Calculated properties

r²SCAN+rVV10 predicts that CaAg2F6 in P-1, No. 2 has a vibrational contribution to the entropy at 50 K of 20.7 J/(mol K), a vibrational contribution to the entropy at 100 K of 69.3 J/(mol K), a vibrational contribution to the entropy at 200 K of 167.4 J/(mol K), a vibrational contribution to the entropy at 298 K of 242.1 J/(mol K), a vibrational contribution to the entropy at 600 K of 388.8 J/(mol K) and a vibrational contribution to the entropy at 1000 K of 501.3 J/(mol K).

DFT-r2SCAN predicts that BaCO3 in Pmmn has a vibrational contribution to the entropy at 50 K of 12.5 J/(mol K), a vibrational contribution to the entropy at 100 K of 38.0 J/(mol K), a vibrational contribution to the entropy at 200 K of 80.0 J/(mol K), a vibrational contribution to the entropy at 298 K of 110.5 J/(mol K), a vibrational contribution to the entropy at 600 K of 176.0 J/(mol K) and a vibrational contribution to the entropy at 1000 K of 232.5 J/(mol K). When BaCO3 (Pnma) is measured, the standard entropy is 112 J/(mol K) (298 K).

PBEsol+DMFT predicts that Cu4S3 in I4_1/amd, No. 141 has an electronic specific heat coefficient of 11.914 mJ/(mol K²).

PBEsol+DMFT predicts that NiWP2 in P6_3/mmc, No. 194 has an electronic specific heat coefficient of 2.424 mJ/(mol K²).

r²SCAN, harmonic, at constant volume predicts that Sc2NiGe6 in Cmmm, No. 65 has a harmonic phonon specific heat C_ph at 298 K using the r2SCAN functional of 211.5 J/(mol K).

DFT-r2SCAN gives Sc5HfC4 in C2/m a distance to the convex hull of 20 meV per atom, an E_coh of 6.38 eV per atom, a DOS at the Fermi level of 0.19 per eV per atom, a bare electronic specific heat coefficient γ of 4.5 mJ/(mol K²), a ρ_calc of 4.82 g/cm3 and a formation energy with SOC of -0.682 eV per atom.

DFT-r2SCAN gives HfTiRuIr in F-43m, No. 216 a distance to the convex hull of 99 meV per atom, an E_coh of 6.96 eV per atom, a DOS at the Fermi level of 0.76 per eV per atom, a bare electronic specific heat coefficient γ of 7.20 mJ/(mol K²), a ρ_calc of 13.54 g/cm3 and a formation energy with SOC of -0.851 eV per atom.

DFT-r2SCAN gives VPt6Zn in P4/mmm a distance to the convex hull of 0.0 meV per atom, an E_coh of 5.52 eV per atom, a DOS at the Fermi level of 0.79 per eV per atom, a bare electronic specific heat coefficient γ of 14.88 mJ/(mol K²), a ρ_calc of 18.14 g/cm3 and a formation energy with SOC of -0.475 eV per atom.

DFT-r2SCAN predicts that Ni5CuZn3 in P-62m, No. 189 has a distance to the convex hull of 91 meV per atom, an E_coh of 3.59 eV per atom, a DOS at the Fermi level of 0.65 per eV per atom, a bare electronic specific heat coefficient γ of 13.68 mJ/(mol K²) and a ρ_calc of 8.94 g/cm3.

PBEsol+DMFT gives Sc5PdSn4 in P4/mmm, No. 123 an electronic specific heat coefficient of 22.09 mJ/(mol K²).

r²SCAN, harmonic predicts that Au3Cd in Pm-3m, No. 221 has a harmonic vibrational entropy at 298 K from r2SCAN of 202.8 J/(mol K), a largest vibrational wavenumber at the Brillouin-zone centre (r2SCAN, LO shift omitted) of 138 cm-1, a softest unstable phonon frequency calculated with the r2SCAN functional (negative, or 0 if there is none) of 0 cm-1, a lowest zone-center optical phonon frequency from r2SCAN (imaginary modes shown as negative) of 65 cm-1, a mode-averaged phonon frequency ω_avg from the r2SCAN meta-GGA of 81 cm-1 and a zero-point energy E_ZP from r2SCAN phonons of 15.1 meV per atom.

r²SCAN+U gives BaFeSi4O10 in P21212 an isochoric molar heat capacity at 50 K of 53 J/(mol K), an isochoric molar heat capacity at 100 K of 114 J/(mol K), an isochoric molar heat capacity at 200 K of 205 J/(mol K), an isochoric molar heat capacity at 298 K of 262 J/(mol K), an isochoric molar heat capacity at 600 K of 344 J/(mol K) and an isochoric molar heat capacity at 1000 K of 376 J/(mol K).

PBEsol+DMFT gives ZrHfNiSi3 in Amm2 an electronic specific heat coefficient of 8.598 mJ/(mol K²).

DFT-r2SCAN predicts that Y3WAl3Ge2 in P-62m, No. 189 has a distance to the convex hull of 87 meV per atom, an E_coh of 4.89 eV per atom, a DOS at the Fermi level of 0.33 per eV per atom, a bare electronic specific heat coefficient γ of 7.02 mJ/(mol K²), a ρ_calc of 6.13 g/cm3 and a formation energy with SOC of -0.569 eV per atom.

DFT-r2SCAN gives MoCrAs4 in Cm, No. 8 a distance to the convex hull of 74 meV per atom, an E_coh of 3.63 eV per atom, a DOS at the Fermi level of 0.19 per eV per atom, a bare electronic specific heat coefficient γ of 2.64 mJ/(mol K²) and a ρ_calc of 7.39 g/cm3.

DFT-r2SCAN predicts that BaMgAuGa2 in Imm2, No. 44 has a distance to the convex hull of 30 meV per atom, an E_coh of 3.13 eV per atom, a DOS at the Fermi level of 0.45 per eV per atom, a bare electronic specific heat coefficient γ of 5.35 mJ/(mol K²), a ρ_calc of 6.99 g/cm3 and a formation energy with SOC of -0.568 eV per atom.

DFT-r2SCAN gives 6H-perovskite Ba3ZrIr2O9 a vibrational contribution to the entropy at 50 K of 30 J/(mol K), a vibrational contribution to the entropy at 100 K of 104 J/(mol K), a vibrational contribution to the entropy at 200 K of 243 J/(mol K), a vibrational contribution to the entropy at 298 K of 354 J/(mol K), a vibrational contribution to the entropy at 600 K of 586 J/(mol K) and a vibrational contribution to the entropy at 1000 K of 770 J/(mol K).

r²SCAN+rVV10 predicts that CuIn2Te4 in C2/m has a distance to the convex hull of 87 meV per atom, an E_coh of 3.03 eV per atom, a DOS at the Fermi level of 0.20 per eV per atom, a bare electronic specific heat coefficient γ of 3.22 mJ/(mol K²), a ρ_calc of 6.43 g/cm3 and a formation energy with SOC of -0.254 eV per atom.

DFT-r2SCAN gives La2Ir3CuP4 in P-4m2, No. 115 a distance to the convex hull of 35 meV per atom, an E_coh of 5.73 eV per atom, a DOS at the Fermi level of 0.47 per eV per atom, a bare electronic specific heat coefficient γ of 11.0 mJ/(mol K²), a ρ_calc of 10.13 g/cm3 and a formation energy with SOC of -1.054 eV per atom.

PBEsol+DMFT predicts that Zr3Ir2RhGa3 in P-62m, No. 189 has an electronic specific heat coefficient of 10.341 mJ/(mol K²).

PBEsol+DMFT predicts that cubic V3Si has an electronic specific heat coefficient of 25.260 mJ/(mol K²). Experiment gives V3Si (Pm-3n) a Sommerfeld coefficient of 52.8 mJ/(mol K²) (A15).

DFT-r2SCAN predicts that Hf6InSn in P4/mmm, No. 123 has a distance to the convex hull of 15 meV per atom, an E_coh of 5.70 eV per atom, a DOS at the Fermi level of 0.69 per eV per atom, a bare electronic specific heat coefficient γ of 13.04 mJ/(mol K²), a ρ_calc of 12.58 g/cm3 and a formation energy with SOC of -0.221 eV per atom.

DFT-r2SCAN gives La3Y4 in I4/mmm, No. 139 a distance to the convex hull of 26 meV per atom, an E_coh of 4.01 eV per atom, a DOS at the Fermi level of 0.95 per eV per atom, a bare electronic specific heat coefficient γ of 15.68 mJ/(mol K²) and a ρ_calc of 5.13 g/cm3.

DFT-r2SCAN predicts that W2Mn3Co in R-3m, No. 166 has a distance to the convex hull of 211 meV per atom, an E_coh of 4.96 eV per atom, a DOS at the Fermi level of 0.80 per eV per atom, a bare electronic specific heat coefficient γ of 11.28 mJ/(mol K²), a ρ_calc of 12.85 g/cm3 and a formation energy with SOC of 0.104 eV per atom.